{"formula": "NiV2O6", "sg": "Cmmm", "xc": "SevenNet-0 (machine-learned potential)", "remark": "without LO-TO splitting", "highest optical phonon frequency at Γ [cm^-1]": 743}
{"formula": "WRuCu", "sg": "I4mm", "xc": "r2SCAN+rVV10", "DOS within ~0.2 eV of E_F [states/eV per atom]": 0.866, "average v_F [10⁵ m/s]": 2.282}
{"formula": "Sr(OH)2", "sg": "Pnma", "xc": "PBE+D3", "mean atomic volume [Å³ per atom]": 12}
{"formula": "Ga12TeS11", "sg": "P31m", "xc": "HSE06+D3", "calculated E_g [eV]": 2.1}